First-principles data

Compound, Space group, Method, Result
As1 Au2 O8 P1, "P-4, No. 81", TM, unit cell volume (12 atoms) 153.2 Å³; volume per atom 12.77 Å³
Au2 Rh1 Sc1, "P4/mmm, No. 123", AM05, unit cell volume 64.71 Å³; number of formula units Z 1; volume per atom 16.18 Å³
Mg4Se3S, Pm-3m, GGA-PBEsol, unit cell volume (8 atoms) 156.1 Å³
AsOI, P21, r2SCAN+D4, unit cell volume 161.6 Å³; number of atoms in the cell 6